Computed values

## glassy Al23.6Zr10.9Hf7.6O29N29
r2SCAN+rVV10 results
remark: a learned potential made the glass; this method failed its lab check; its conductivities tend to be low
diffuson thermal conductivity (Allen-Feldman) at room temperature: 0.927 W/(m·K)
thermal diffusivity a (T = 300 K): 0.392 mm²/s

## amorphous Sn52Zn32W16 oxide
r2SCAN+rVV10 results
remark: a learned potential made the glass; this method failed its lab check; its conductivities tend to be low
diffuson thermal conductivity (Allen-Feldman) at room temperature: 0.677 W/(m·K)
thermal diffusivity a (T = 300 K): 0.284 mm²/s